DFT results

r2SCAN gives Hf3Nb2B6 (space group Cmmm) a C11 of 529 GPa, a C12 of 102 GPa, a C13 of 131 GPa, a C22 of 453 GPa, a C23 of 132 GPa and a C33 of 448 GPa.
r2SCAN gives MoCr₂Ga (space group Ama2, No. 40) a C11 of 305 GPa, a C12 of 50.3 GPa, a C13 of 49.5 GPa, a C22 of 270 GPa, a C23 of 80.1 GPa and a C33 of 246 GPa.
r2SCAN predicts that CoZn4 (space group I4/m) has a C11 of 184 GPa, a C12 of 63.6 GPa, a C13 of 113 GPa, a C33 of 143 GPa, a C44 of 98.6 GPa and a C66 of 57.7 GPa.
r2SCAN+U predicts that Mn2(SO4)3 (space group P21/c) has a C11 of 86.8 GPa, a C12 of 46.6 GPa, a C13 of 26.2 GPa, a C22 of 137 GPa, a C23 of 41.4 GPa and a C33 of 101 GPa.
r2SCAN predicts that Ti2ZnIn (space group P4/mmm) has a C11 of 154 GPa, a C12 of 96.4 GPa, a C13 of 65.2 GPa, a C33 of 185 GPa, a C44 of 91.9 GPa and a C66 of 88.9 GPa.
r2SCAN+U+rVV10 predicts that C₂H₆CoO₆ (space group P2₁/c, No. 14) has a C46 of -2.4 GPa.
r2SCAN gives TaNiP₈ (space group P3̄1c, No. 163) a C11 of 267 GPa, a C12 of 72.8 GPa, a C13 of 68.8 GPa, a C33 of 286 GPa, a C44 of 99.3 GPa and a C15 of 17.8 GPa.
r2SCAN predicts that Sr₂NiAgSn₄ (space group Amm2, No. 38) has a C44 of 23.3 GPa, a C55 of 36.0 GPa and a C66 of 30.7 GPa.
r2SCAN gives SrLa₃Cu₄O₁₀ (space group Pm, No. 6) a C46 of -1.0 GPa.
r2SCAN gives Sr2Ru2Si2C (space group C2/m) a C11 of 188 GPa, a C12 of 49.6 GPa, a C13 of 23.5 GPa, a C22 of 173 GPa, a C23 of 42.7 GPa and a C33 of 99.7 GPa.
r2SCAN predicts that Gd₂Au (space group Pnma, No. 62) has a C11 of 74.4 GPa, a C12 of 41.7 GPa, a C13 of 52.2 GPa, a C22 of 92.1 GPa, a C23 of 50.2 GPa and a C33 of 98.5 GPa.
r2SCAN+U gives ZnIn₂VO₆ (space group P1, No. 1) a C44 of 60.4 GPa, a C55 of 48.0 GPa, a C66 of 81.6 GPa, a C14 of 10.7 GPa, a C15 of 20.9 GPa and a C16 of -1.2 GPa.
r2SCAN gives Ti4Mo5 (space group C2/m) a C46 of 17.3 GPa.
r2SCAN predicts that CsNa3U4Mo2O20 (space group P-1) has a C44 of 33.8 GPa, a C55 of 16.7 GPa, a C66 of 21.5 GPa, a C14 of -0.2 GPa, a C15 of 0.0 GPa and a C16 of 4.9 GPa.
r2SCAN gives CaV₂TeO₈ (space group C2/m, No. 12) a C44 of 47.5 GPa, a C55 of 36.4 GPa, a C66 of 21.2 GPa, a C15 of 13.4 GPa, a C25 of 7.4 GPa and a C35 of 4.0 GPa.
r2SCAN gives LaRuSn (space group C2/m, No. 12) a C11 of 108 GPa, a C12 of 50.0 GPa, a C13 of 48.2 GPa, a C22 of 150 GPa, a C23 of 50.5 GPa and a C33 of 138 GPa.
r2SCAN gives Ca₂Pt₃Zn (space group R3̄m, No. 166) a C11 of 220 GPa, a C12 of 80.6 GPa, a C13 of 78.3 GPa, a C33 of 201 GPa, a C44 of 37.2 GPa and a C14 of 8.4 GPa.
r2SCAN+rVV10 predicts that Ba₄BiI₅ (space group Immm, No. 71) has a C11 of 33.1 GPa, a C12 of 15.2 GPa, a C13 of 10.6 GPa, a C22 of 30.7 GPa, a C23 of 6.9 GPa and a C33 of 45.4 GPa.
r2SCAN predicts that Zr2ZnAl2 (space group C2/m) has a C44 of 111 GPa, a C55 of 41.3 GPa, a C66 of 77.0 GPa, a C15 of 3.6 GPa, a C25 of -9.7 GPa and a C35 of 4.2 GPa.
r2SCAN+rVV10 predicts that MgSn₄Se₅ (space group R3̄m, No. 166) has a C11 of 93.6 GPa, a C12 of 34.3 GPa, a C13 of 44.7 GPa, a C33 of 86.4 GPa, a C44 of 44.9 GPa and a C14 of 14.8 GPa.
r2SCAN predicts that LaFeCoC₂ (space group I4̄m2, No. 119) has a C11 of 352 GPa, a C12 of 138 GPa, a C13 of 98.5 GPa, a C33 of 273 GPa, a C44 of 66.8 GPa and a C66 of 184 GPa.
r2SCAN predicts that Hf3Mo2Pd (space group Cmmm) has a C44 of 61.3 GPa, a C55 of 49.0 GPa and a C66 of 75.8 GPa.
r2SCAN gives copper(II) selenate (space group C2/c, No. 15) a C44 of 13.0 GPa, a C55 of 41.7 GPa, a C66 of 28.0 GPa, a C15 of -10.3 GPa, a C25 of 11.1 GPa and a C35 of -16.6 GPa.
r2SCAN predicts that Ni₃IrGa₄ (space group I4/mmm, No. 139) has a C11 of 279 GPa, a C12 of 111 GPa, a C13 of 171 GPa, a C33 of 216 GPa, a C44 of 91.7 GPa and a C66 of 26.9 GPa.
r2SCAN+U gives Mg₂WMoO₆ (space group P2₁/c, No. 14) a C11 of 301 GPa, a C12 of 158 GPa, a C13 of 109 GPa, a C22 of 358 GPa, a C23 of 118 GPa and a C33 of 311 GPa.
r2SCAN gives La₇Hf (space group Fm3̄m, No. 225) a C11 of 38.4 GPa, a C12 of 22.1 GPa and a C44 of 18.7 GPa.
r2SCAN+U predicts that Ca2CrWO6 (space group P-1) has a C11 of 247 GPa, a C12 of 166 GPa, a C13 of 122 GPa, a C22 of 275 GPa, a C23 of 123 GPa and a C33 of 340 GPa.
r2SCAN predicts that Ba₂Cu₂Cd₂S₅ (space group C2/m, No. 12) has a C44 of 19.8 GPa, a C55 of 16.7 GPa, a C66 of 30.7 GPa, a C15 of 3.8 GPa, a C25 of 2.8 GPa and a C35 of -3.5 GPa.
r2SCAN+rVV10 gives LaYIn₂Se₄ (space group P2/m, No. 10) a C46 of 10.1 GPa.
r2SCAN gives Y2ZnAl2 (space group C2/m) a C46 of 0.4 GPa.
r2SCAN+rVV10 predicts that La₆GeSb₂Te₃ (space group C2/m, No. 12) has a C44 of 62.6 GPa, a C55 of 26.8 GPa, a C66 of 22.5 GPa, a C15 of 18.8 GPa, a C25 of -9.6 GPa and a C35 of -7.2 GPa.
r2SCAN+rVV10 predicts that NiSnBi (space group R3̄m, No. 166) has a C11 of 116 GPa, a C12 of 47.2 GPa, a C13 of 39.9 GPa, a C33 of 59.5 GPa, a C44 of 10.0 GPa and a C14 of 5.7 GPa.